DFT results

Compound, Symmetry, Theory, Result
SrMgGa3, I-4m2, r2SCAN, shortest Ga–Ga bond length 2.54 Å; nearest-neighbour Mg–Ga distance 2.71 Å; nearest-neighbour Sr–Ga distance 3.35 Å
HfTi2MnCo8, R3m, r2SCAN, shortest Co–Co bond length 2.35 Å; nearest-neighbour Ti–Co distance 2.73 Å; nearest-neighbour Hf–Co distance 2.78 Å; nearest-neighbour Mn–Co distance 2.79 Å
ZrFeNi4, F-43m, r2SCAN, shortest Ni–Ni bond length 2.35 Å; nearest-neighbour Fe–Ni distance 2.78 Å; nearest-neighbour Zr–Ni distance 2.78 Å
CsKMoO4, P2_1/m, r2SCAN, nearest-neighbour Mo–O distance 1.76 Å; nearest-neighbour K–O distance 2.66 Å; nearest-neighbour Cs–O distance 3.04 Å
Th3In5, Cmcm, r2SCAN, shortest In–In bond length 2.99 Å; nearest-neighbour Th–In distance 3.17 Å
LiPb2BiO4, Pmmn, r2SCAN+rVV10, nearest-neighbour Li–O distance 1.99 Å; nearest-neighbour Bi–O distance 2.12 Å; nearest-neighbour Pb–O distance 2.17 Å
C14H12O2S2, P-1, r2SCAN+rVV10, nearest-neighbour C–H distance 1.08 Å; shortest C–C bond length 1.39 Å; nearest-neighbour O–S distance 1.49 Å
IrNb4S8, P6_3/mmc, r2SCAN, nearest-neighbour Ir–S distance 2.40 Å; nearest-neighbour Nb–S distance 2.44 Å